compound & space group & functional & volume of the conventional unit cell (hexagonal axes, 12 atoms) [Å³] \\
\hline
RbClF2 & R-3m & DFT (r2SCAN) & 310.1 \\